Computed values

1. CsKZnSiTe4 in I222, No. 23: mBJ hole mass (harmonic mean over directions) 0.704 m_e
2. SiO2 in P6222, No. 180: optB88-vdW (remark: doubtful) hole mass (harmonic mean over directions) 2.640 m_e
3. Zn4SiGeO8 in F-43m, No. 216: TASK hole mass (harmonic mean over directions) 1.226 m_e
4. Tl3SeO4F in I4/mcm, No. 140: r2SCAN hole mass (harmonic mean over directions) 0.874 m_e
5. InAl4Sb4P in Cm, No. 8: HSE06 (remark: doubtful) hole mass (harmonic mean over directions) 0.215 m_e
6. CsClI6 in R-3m, No. 166: r2SCAN hole mass (harmonic mean over directions) 1.632 m_e, shear modulus (Hill average) 3.20 GPa, Young's modulus (Hill average) 8.53 GPa, Poisson's ratio (Hill average) 0.334, longitudinal speed of sound in a polycrystal 1.785 km/s
7. Rb2TiWN4 in I-4, No. 82, +2% biaxial strain parallel to (001): SCAN+rVV10 hole mass (harmonic mean over directions) 0.703 m_e
8. Ca6HfS8 in Fm-3m: OFR2 hole mass (harmonic mean over directions) 0.681 m_e